[r2SCAN] Mg4Zn5 (space group #139): reflectance at 450 nm = 86 %, reflectance at 550 nm = 86 %, reflectance at 633 nm = 85 %, reflectance at 650 nm = 84 %
[r2SCAN] Y4Ir7Ge6 (space group Im-3m): reflectance at 450 nm = 50 %, reflectance at 550 nm = 52 %, reflectance at 633 nm = 48 %, reflectance at 650 nm = 48 %
[r2SCAN] Ca2Pt5Ag5 (space group #47): reflectance at 450 nm = 56 %, reflectance at 550 nm = 59 %, reflectance at 633 nm = 61 %, reflectance at 650 nm = 61 %
[r2SCAN] Mn2Co (space group #139): reflectance at 450 nm = 56 %, reflectance at 550 nm = 53 %, reflectance at 633 nm = 51 %, reflectance at 650 nm = 51 %
[r2SCAN] TaTcSi (space group #189): reflectance at 450 nm = 52 %, reflectance at 550 nm = 54 %, reflectance at 633 nm = 51 %, reflectance at 650 nm = 50 %
[r2SCAN+rVV10] BiSb3 (space group #25): reflectance at 450 nm = 80 %, reflectance at 550 nm = 79 %, reflectance at 633 nm = 76 %, reflectance at 650 nm = 75 %
[r2SCAN] SrPt5Ge2 (space group #71): reflectance at 450 nm = 56 %, reflectance at 550 nm = 55 %, reflectance at 633 nm = 56 %, reflectance at 650 nm = 56 %
[r2SCAN] CaYAg4 (space group #65): reflectance at 450 nm = 51 %, reflectance at 550 nm = 49 %, reflectance at 633 nm = 45 %, reflectance at 650 nm = 46 %
[r2SCAN] GaSn5 (space group Cmmm): reflectance at 450 nm = 87 %, reflectance at 550 nm = 86 %, reflectance at 633 nm = 84 %, reflectance at 650 nm = 83 %
[r2SCAN] Pd2SnGe (space group #26): reflectance at 450 nm = 58 %, reflectance at 550 nm = 59 %, reflectance at 633 nm = 59 %, reflectance at 650 nm = 58 %
[r2SCAN] LaRuIrB2 (space group #119): reflectance at 450 nm = 42 %, reflectance at 550 nm = 42 %, reflectance at 633 nm = 41 %, reflectance at 650 nm = 40 %
[r2SCAN] V3Mo2Al (space group #123): reflectance at 450 nm = 55 %, reflectance at 550 nm = 60 %, reflectance at 633 nm = 63 %, reflectance at 650 nm = 64 %